Task: estimate the r2SCAN result for Ge₃MnRu₄ (I4/mmm, no. 139).
Answer: total magnetic moment 0.00 μB/formula unit

Q: What does PBE+U give for Na4MgNi3F12 (Cmmm) (remark: another spin order may be lower)?
A: The net moment is 2.0 μB/formula unit.

Task: estimate the r2SCAN result for C₅Ta₄Tb (R3̄m, no. 166) (remark: 4f moments left out).
Answer: total magnetic moment 0.00 μB per formula unit

Task: estimate the r2SCAN result for Mg₇YZr₂ (P6̄m2, no. 187) (remark: the magnetic order is undecided).
Answer: total spin moment per formula unit 0.75 μB

Q: What does PBEsol give for RhSi₂SrTc (I4̄m2, no. 119)?
A: The magnetic moment is 0.00 μB/formula unit.

Task: estimate the r2SCAN result for AlMnSi₂Y (P3̄m1, no. 164).
Answer: magnetic moment 0.00 μB per formula unit

Task: estimate the r2SCAN result for AgCuVO3 (Pnna) (remark: another spin order may be lower).
Answer: magnetic moment 1.00 μB per formula unit

Q: What does r2SCAN give for BaHfKNbO₆ (F4̄3m, no. 216)?
A: The total spin moment is 0.00 μB per formula unit.

Task: estimate the HSEsol result for Cu₃Li₇Na₄SiTe₉ (C222₁, no. 20).
Answer: magnetic moment 0.00 μB per formula unit

Task: estimate the vdW-DF-cx result for AlCo₂NiPt₂ (C2/m, no. 12) (remark: another spin order may be lower).
Answer: total magnetic moment 3.87 μB per formula unit

Task: estimate the r2SCAN+U result for FeO₄Sb (Pmn2₁, no. 31).
Answer: magnetic moment 0.00 μB per formula unit

Task: estimate the PBE result for Ba₂Co₄O₈Y (Cmmm, no. 65) (remark: another spin order may be lower).
Answer: magnetic moment 7.71 μB/formula unit

Q: What does r2SCAN give for Co₂HfTa (Fm3̄m, no. 225)?
A: The net moment is 2.9 μB/formula unit.

Task: estimate the PBEsol result for Fe₅NiPt₄ (Pmmm, no. 47).
Answer: net moment per formula unit 16.09 μB

Task: estimate the r2SCAN result for O₇₂TeW₅Y₃₆ (P1̄, no. 2).
Answer: total magnetic moment 0.00 μB/formula unit

Q: What does r2SCAN give for B₂CoNi (Pmmn, no. 59) (remark: the magnetic order is undecided)?
A: The net moment is 0.00 μB/formula unit.